- Cu2ZnSiSe3S (space group Cm), n-type carriers: HSE06 with spin–orbit coupling Seebeck coefficient at 900 K (doping 1e+18 per cm³) -439 μV/K, Seebeck coefficient at 900 K (doping 1e+19 per cm³) -252 μV/K, Seebeck coefficient at 900 K (doping 1e+20 per cm³) -137 μV/K
- rocksalt erbium antimonide (space group Fm-3m), n-type carriers: DFT-HSE06 Seebeck coefficient at 900 K (doping 1e+18 per cm³) -13 μV/K, Seebeck coefficient at 900 K (doping 1e+19 per cm³) -13 μV/K, Seebeck coefficient at 900 K (doping 1e+20 per cm³) -15 μV/K, Seebeck coefficient at 900 K (doping 1e+21 per cm³) -24 μV/K
- WMo3Te2Se6 (space group P3m1), holes: r2SCAN with spin–orbit coupling (remark: The undoped crystal's own electrons and holes change the coefficient by 10 μV/K or more up to 10¹⁸ per cm³ at 600 K and up to 10²⁰ at 900 K, and the second set's often at heavier doping and lower temperature too. Those values, of which some even have their sign reversed, hang on the gap, and on giving electrons and holes the same relaxation time. r2SCAN usually makes a gap too narrow. HSE06 gives these bands a gap of 0.83 eV) Seebeck coefficient at 900 K (doping 1e+18 per cm³) -106 μV/K, Seebeck coefficient at 900 K (doping 1e+19 per cm³) 103 μV/K, Seebeck coefficient at 900 K (doping 1e+20 per cm³) 273 μV/K, Seebeck coefficient at 900 K (doping 1e+21 per cm³) 105 μV/K
- Rb3PdF5 (space group P4/mbm), p-type transport: r2SCAN with spin–orbit coupling (remark: The holes are so heavy that they may hop rather than move in bands, which the calculation assumes) Seebeck coefficient at 900 K (doping 1e+18 per cm³) 866 μV/K, Seebeck coefficient at 900 K (doping 1e+19 per cm³) 671 μV/K, Seebeck coefficient at 900 K (doping 1e+20 per cm³) 473 μV/K, Seebeck coefficient at 900 K (doping 1e+21 per cm³) 274 μV/K
- Sr2LaGaO5 (space group Fmmm), n-type carriers: r2SCAN with spin–orbit coupling Seebeck coefficient at 900 K (doping 1e+18 per cm³) -743 μV/K, Seebeck coefficient at 900 K (doping 1e+19 per cm³) -544 μV/K, Seebeck coefficient at 900 K (doping 1e+20 per cm³) -346 μV/K, Seebeck coefficient at 900 K (doping 1e+21 per cm³) -146 μV/K
- BaTi(AsO4)2 (space group C2/m), p-type transport: r2SCAN with spin–orbit coupling Seebeck coefficient at 900 K (doping 1e+18 per cm³) 808 μV/K, Seebeck coefficient at 900 K (doping 1e+19 per cm³) 610 μV/K, Seebeck coefficient at 900 K (doping 1e+20 per cm³) 412 μV/K, Seebeck coefficient at 900 K (doping 1e+21 per cm³) 215 μV/K
- ullmannite-type IrSbSe (space group P213), n-type carriers: r2SCAN with spin–orbit coupling (remark: The undoped crystal's own electrons and holes change the coefficient by 10 μV/K or more up to 10¹⁸ per cm³ at 900 K, and the second set's often at heavier doping and lower temperature too. Those values hang on the gap, and on giving electrons and holes the same relaxation time. r2SCAN usually makes a gap too narrow. HSE06 gives these bands a gap of 1.82 eV) Seebeck coefficient at 900 K (doping 1e+18 per cm³) -787 μV/K, Seebeck coefficient at 900 K (doping 1e+19 per cm³) -612 μV/K, Seebeck coefficient at 900 K (doping 1e+20 per cm³) -414 μV/K, Seebeck coefficient at 900 K (doping 1e+21 per cm³) -220 μV/K
- TlPt2Se3 (space group P-3m1), n-type carriers: HSE06 with spin–orbit coupling Seebeck coefficient at 900 K (doping 1e+18 per cm³) -413 μV/K, Seebeck coefficient at 900 K (doping 1e+19 per cm³) -503 μV/K, Seebeck coefficient at 900 K (doping 1e+20 per cm³) -312 μV/K, Seebeck coefficient at 900 K (doping 1e+21 per cm³) -128 μV/K
- black phosphorus (P), n-type carriers: HSE06 with spin–orbit coupling Seebeck coefficient at 900 K (doping 1e+18 per cm³) -126 μV/K, Seebeck coefficient at 900 K (doping 1e+19 per cm³) -349 μV/K, Seebeck coefficient at 900 K (doping 1e+20 per cm³) -230 μV/K, Seebeck coefficient at 900 K (doping 1e+21 per cm³) -106 μV/K
- terbium(III) formate (space group R3m), p-type transport: r2SCAN with spin–orbit coupling Seebeck coefficient at 900 K (doping 1e+18 per cm³) 861 μV/K, Seebeck coefficient at 900 K (doping 1e+19 per cm³) 663 μV/K, Seebeck coefficient at 900 K (doping 1e+20 per cm³) 464 μV/K, Seebeck coefficient at 900 K (doping 1e+21 per cm³) 264 μV/K
- LaGaTiO5 (space group C2/c), n-type carriers: HSE06 with spin–orbit coupling Seebeck coefficient at 900 K (doping 1e+18 per cm³) -803 μV/K, Seebeck coefficient at 900 K (doping 1e+19 per cm³) -605 μV/K, Seebeck coefficient at 900 K (doping 1e+20 per cm³) -409 μV/K, Seebeck coefficient at 900 K (doping 1e+21 per cm³) -224 μV/K
- 3R-tantalum carbosulfide (space group R-3m), p-type transport: r2SCAN with spin–orbit coupling (remark: The undoped crystal's own electrons and holes change the coefficient by 10 μV/K or more up to 10²¹ per cm³ at 300 K, up to 10²¹ at 600 K and up to 10²¹ at 900 K, and the second set's often at heavier doping and lower temperature too. Those values, of which some even have their sign reversed, hang on the overlap, and on giving electrons and holes the same relaxation time. r2SCAN can close a real gap) Seebeck coefficient at 900 K (doping 1e+18 per cm³) -22 μV/K, Seebeck coefficient at 900 K (doping 1e+19 per cm³) -22 μV/K, Seebeck coefficient at 900 K (doping 1e+20 per cm³) -22 μV/K, Seebeck coefficient at 900 K (doping 1e+21 per cm³) -23 μV/K
- Bi2ZnZrO6 (space group R3), p-type transport: r2SCAN with spin–orbit coupling Seebeck coefficient at 900 K (doping 1e+18 per cm³) 844 μV/K, Seebeck coefficient at 900 K (doping 1e+19 per cm³) 646 μV/K, Seebeck coefficient at 900 K (doping 1e+20 per cm³) 447 μV/K, Seebeck coefficient at 900 K (doping 1e+21 per cm³) 248 μV/K
- SrLa4ON4 (space group I4/m), n-type carriers: HSE06 with spin–orbit coupling Seebeck coefficient at 900 K (doping 1e+18 per cm³) -641 μV/K, Seebeck coefficient at 900 K (doping 1e+19 per cm³) -447 μV/K, Seebeck coefficient at 900 K (doping 1e+20 per cm³) -254 μV/K, Seebeck coefficient at 900 K (doping 1e+21 per cm³) -87 μV/K
- Sn(SeO3)2 (space group P21/c), electrons: HSE06 with spin–orbit coupling Seebeck coefficient at 900 K (doping 1e+18 per cm³) -693 μV/K, Seebeck coefficient at 900 K (doping 1e+19 per cm³) -495 μV/K, Seebeck coefficient at 900 K (doping 1e+20 per cm³) -298 μV/K, Seebeck coefficient at 900 K (doping 1e+21 per cm³) -114 μV/K
- CuGaCl4 (space group P-42c), electrons: HSE06 with spin–orbit coupling Seebeck coefficient at 900 K (doping 1e+18 per cm³) -548 μV/K, Seebeck coefficient at 900 K (doping 1e+19 per cm³) -351 μV/K, Seebeck coefficient at 900 K (doping 1e+20 per cm³) -168 μV/K
- elpasolite Cs2NaBiF6, p-type transport: HSE06 with spin–orbit coupling (remark: The holes are so heavy that they may hop rather than move in bands, which the calculation assumes) Seebeck coefficient at 900 K (doping 1e+18 per cm³) 832 μV/K, Seebeck coefficient at 900 K (doping 1e+19 per cm³) 634 μV/K, Seebeck coefficient at 900 K (doping 1e+20 per cm³) 435 μV/K, Seebeck coefficient at 900 K (doping 1e+21 per cm³) 231 μV/K
- Sr2AgO2F (space group R-3m), holes: r2SCAN with spin–orbit coupling (remark: The holes are so heavy that they may hop rather than move in bands, which the calculation assumes) Seebeck coefficient at 900 K (doping 1e+18 per cm³) 901 μV/K, Seebeck coefficient at 900 K (doping 1e+19 per cm³) 703 μV/K, Seebeck coefficient at 900 K (doping 1e+20 per cm³) 504 μV/K, Seebeck coefficient at 900 K (doping 1e+21 per cm³) 305 μV/K
- strontium gallate (space group P21/c), n-type carriers: r2SCAN with spin–orbit coupling Seebeck coefficient at 900 K (doping 1e+18 per cm³) -512 μV/K, Seebeck coefficient at 900 K (doping 1e+19 per cm³) -316 μV/K, Seebeck coefficient at 900 K (doping 1e+20 per cm³) -140 μV/K
- Sr2Pd3O8 (space group R-3m), p-type transport: HSE06 with spin–orbit coupling Seebeck coefficient at 900 K (doping 1e+18 per cm³) 784 μV/K, Seebeck coefficient at 900 K (doping 1e+19 per cm³) 585 μV/K, Seebeck coefficient at 900 K (doping 1e+20 per cm³) 388 μV/K, Seebeck coefficient at 900 K (doping 1e+21 per cm³) 198 μV/K
- rocksalt indium(III) nitride (space group Fm-3m), n-type carriers: r2SCAN with spin–orbit coupling (remark: The undoped crystal's own electrons and holes change the coefficient by 10 μV/K or more up to 10¹⁸ per cm³ at 600 K and up to 10¹⁹ at 900 K, and the second set's often at heavier doping and lower temperature too. Those values hang on the gap, and on giving electrons and holes the same relaxation time. r2SCAN usually makes a gap too narrow. HSE06 gives these bands a gap of 0.96 eV) Seebeck coefficient at 900 K (doping 1e+18 per cm³) -62 μV/K, Seebeck coefficient at 900 K (doping 1e+19 per cm³) -117 μV/K
- lithium peroxide (space group Immm), p-type transport: r2SCAN with spin–orbit coupling Seebeck coefficient at 900 K (doping 1e+18 per cm³) 790 μV/K, Seebeck coefficient at 900 K (doping 1e+19 per cm³) 592 μV/K, Seebeck coefficient at 900 K (doping 1e+20 per cm³) 395 μV/K, Seebeck coefficient at 900 K (doping 1e+21 per cm³) 216 μV/K
- Pb(OH)Cl (space group C2/m), electrons: HSE06 with spin–orbit coupling Seebeck coefficient at 900 K (doping 1e+18 per cm³) -606 μV/K, Seebeck coefficient at 900 K (doping 1e+19 per cm³) -408 μV/K, Seebeck coefficient at 900 K (doping 1e+20 per cm³) -215 μV/K, Seebeck coefficient at 900 K (doping 1e+21 per cm³) -63 μV/K
- hexagonal erbium trihydride, p-type transport: DFT-HSE06 Seebeck coefficient at 900 K (doping 1e+18 per cm³) 31 μV/K, Seebeck coefficient at 900 K (doping 1e+19 per cm³) 112 μV/K, Seebeck coefficient at 900 K (doping 1e+20 per cm³) 122 μV/K
- Sn2Ta2O7 (space group Fd-3m), n-type carriers: HSE06 with spin–orbit coupling Seebeck coefficient at 900 K (doping 1e+18 per cm³) -802 μV/K, Seebeck coefficient at 900 K (doping 1e+19 per cm³) -604 μV/K, Seebeck coefficient at 900 K (doping 1e+20 per cm³) -406 μV/K, Seebeck coefficient at 900 K (doping 1e+21 per cm³) -212 μV/K
- Ca2TiO4 (space group Pnma), electrons: HSE06 with spin–orbit coupling Seebeck coefficient at 900 K (doping 1e+18 per cm³) -627 μV/K, Seebeck coefficient at 900 K (doping 1e+19 per cm³) -429 μV/K, Seebeck coefficient at 900 K (doping 1e+20 per cm³) -237 μV/K, Seebeck coefficient at 900 K (doping 1e+21 per cm³) -81 μV/K
- Ag2InGaS4 (space group I-4), p-type transport: HSE06 with spin–orbit coupling Seebeck coefficient at 900 K (doping 1e+18 per cm³) 753 μV/K, Seebeck coefficient at 900 K (doping 1e+19 per cm³) 555 μV/K, Seebeck coefficient at 900 K (doping 1e+20 per cm³) 359 μV/K, Seebeck coefficient at 900 K (doping 1e+21 per cm³) 178 μV/K
- α-zirconium oxyphosphate, n-type carriers: r2SCAN with spin–orbit coupling Seebeck coefficient at 900 K (doping 1e+18 per cm³) -753 μV/K, Seebeck coefficient at 900 K (doping 1e+19 per cm³) -554 μV/K, Seebeck coefficient at 900 K (doping 1e+20 per cm³) -356 μV/K, Seebeck coefficient at 900 K (doping 1e+21 per cm³) -164 μV/K
- SrIn2N2 (space group P63/mmc), n-type carriers: HSE06 with spin–orbit coupling Seebeck coefficient at 900 K (doping 1e+18 per cm³) -387 μV/K, Seebeck coefficient at 900 K (doping 1e+19 per cm³) -200 μV/K, Seebeck coefficient at 900 K (doping 1e+20 per cm³) -64 μV/K
- ZrOSe (space group P213), p-type transport: HSE06 with spin–orbit coupling Seebeck coefficient at 900 K (doping 1e+18 per cm³) 668 μV/K, Seebeck coefficient at 900 K (doping 1e+19 per cm³) 470 μV/K, Seebeck coefficient at 900 K (doping 1e+20 per cm³) 277 μV/K, Seebeck coefficient at 900 K (doping 1e+21 per cm³) 116 μV/K
- ZrTi2O6 (space group Cm), n-type carriers: HSE06 with spin–orbit coupling Seebeck coefficient at 900 K (doping 1e+18 per cm³) -760 μV/K, Seebeck coefficient at 900 K (doping 1e+19 per cm³) -562 μV/K, Seebeck coefficient at 900 K (doping 1e+20 per cm³) -364 μV/K, Seebeck coefficient at 900 K (doping 1e+21 per cm³) -170 μV/K
- MgCdSn2P4 (space group I-4), n-type carriers: HSE06 with spin–orbit coupling Seebeck coefficient at 900 K (doping 1e+18 per cm³) -402 μV/K, Seebeck coefficient at 900 K (doping 1e+19 per cm³) -220 μV/K, Seebeck coefficient at 900 K (doping 1e+20 per cm³) -138 μV/K